{"compound": "Au3InMg2Y3", "space_group": "Amm2", "method": "PBEsol", "cell volume V [Å³]": 397.0, "number of atoms in the cell": 18}
{"compound": "LaNi3Mn4O12", "space_group": "P1", "method": "r2SCAN", "unit cell volume (Z = 1) [Å³]": 214.4, "volume per atom [Å³]": 10.72}
{"compound": "LaSe8Ti4", "space_group": "R-3m", "method": "r2SCAN", "cell volume V (hexagonal axes) [Å³]": 978.5, "number of atoms in the cell": 39}
{"compound": "Cd2Hg3Te5", "space_group": "I-4m2", "method": "r²SCAN+rVV10", "conventional cell volume [Å³]": 693.6, "number of atoms in the cell": 20}
{"compound": "GaSiTa3", "space_group": "Cmmm", "method": "r2SCAN", "volume of the unit cell (20 atoms) [Å³]": 320.0}
{"compound": "PrBeSi", "space_group": "P63/mmc", "method": "PBE", "cell volume V [Å³]": 117.5, "number of formula units Z": 2, "volume per atom [Å³]": 19.58}
{"compound": "HfO8Zr3", "space_group": "C2/m", "method": "PET-MAD-S 1.6 (machine-learned potential)", "cell volume [Å³]": 261.4, "number of atoms in the cell": 24, "volume per atom [Å³]": 10.89}
{"compound": "SnHfSiGeO7", "space_group": "P1", "method": "HSE06", "conventional cell volume [Å³]": 145.4, "number of atoms in the cell": 11}
{"compound": "Ge3Ni2Pt", "space_group": "P4/mmm", "method": "r²SCAN+rVV10", "volume of the conventional unit cell [Å³]": 81.31, "number of formula units Z": 1, "volume per atom [Å³]": 13.55}
{"compound": "CaIrSi", "space_group": "Pnma", "method": "r2SCAN", "unit cell volume (12 atoms) [Å³]": 213.5}
{"compound": "TiZn", "space_group": "P4/mmm", "method": "optB88-vdW", "conventional cell volume [Å³]": 30.76, "number of atoms in the cell": 2}
{"compound": "C2SiZr", "space_group": "Cm", "method": "PBE", "unit cell volume [Å³]": 491.8, "number of atoms in the cell": 40}
{"compound": "Ca2O4V", "space_group": "Pbam", "method": "r2SCAN", "volume of the conventional unit cell (Z = 2) [Å³]": 166.2}
{"compound": "Ge7S32Si8Te", "space_group": "P2", "method": "r²SCANh", "cell volume [Å³]": 1132, "number of formula units Z": 1}
{"compound": "As2BaGe6In2", "space_group": "R-3m", "method": "r2SCAN", "unit cell volume (hexagonal axes, 33 atoms) [Å³]": 862.3, "volume per atom [Å³]": 26.13}
{"compound": "CaO8Sr2V2", "space_group": "Cm", "method": "r2SCAN", "conventional cell volume [Å³]": 357.0, "number of formula units Z": 2}
{"compound": "C5N10Na12", "space_group": "C2/m", "method": "r2SCAN", "unit cell volume (54 atoms) [Å³]": 773.3, "volume per atom [Å³]": 14.32}
{"compound": "CdHgS3SeZn2", "space_group": "Cm", "method": "r2SCAN", "unit cell volume (16 atoms) [Å³]": 372.8}
{"compound": "CuInSn2", "space_group": "P4/mmm", "method": "r²SCAN+SOC", "volume of the unit cell [Å³]": 91.03, "number of formula units Z": 1, "volume per atom [Å³]": 22.76}
{"compound": "Re4S4SeTe3", "space_group": "R3m", "method": "HSE06", "volume of the conventional unit cell (hexagonal axes) [Å³]": 738.5, "number of formula units Z": 3}
{"compound": "Ge4SiSn3", "space_group": "Amm2", "method": "r2SCAN", "unit cell volume [Å³]": 430.8, "number of formula units Z": 2}
{"compound": "Ag2Al2STe3", "space_group": "P1", "method": "PBEsol", "cell volume V (8 atoms) [Å³]": 218.4}
{"compound": "NbTaW2", "space_group": "P4/mmm", "method": "PET-OMAD-S (machine-learned potential)", "cell volume (4 atoms) [Å³]": 66.12}
{"compound": "AlH3Na3Sb3Sc2", "space_group": "R3", "method": "r2SCAN", "unit cell volume (hexagonal axes) [Å³]": 805.9, "number of formula units Z": 3, "volume per atom [Å³]": 22.39}
{"compound": "Ir6WZr", "space_group": "P4/mmm", "method": "mBEEF", "unit cell volume (8 atoms) [Å³]": 115.5, "volume per atom [Å³]": 14.44}
{"compound": "CuHfIr2", "space_group": "P4/mmm", "method": "PBEsol", "unit cell volume (4 atoms) [Å³]": 58.40}
{"compound": "magnesium metasilicate ilmenite", "method": "rigid-ion Morse (force field)", "volume of the unit cell (hexagonal axes, Z = 6) [Å³]": 277.7}
{"compound": "Al2LaLuO6", "space_group": "Imm2", "method": "LAK", "cell volume (Z = 2) [Å³]": 213.4, "volume per atom [Å³]": 10.67}
{"compound": "SSe8", "space_group": "P3_121", "method": "r2SCAN", "cell volume [Å³]": 787.0, "number of atoms in the cell": 27}
{"compound": "LiNbO3-type MgTiO3", "space_group": "R3c", "method": "HSE06", "unit-cell volume (hexagonal axes, Z = 6) [Å³]": 303.9}
{"compound": "KNb2O6Rb", "space_group": "P4mm", "method": "r2SCAN", "volume of the conventional unit cell [Å³]": 134.0, "number of atoms in the cell": 10, "volume per atom [Å³]": 13.40}
{"compound": "Fe5Ga2Si", "space_group": "P4/mmm", "method": "r2SCAN", "volume of the conventional unit cell [Å³]": 97.04, "number of atoms in the cell": 8, "volume per atom [Å³]": 12.13}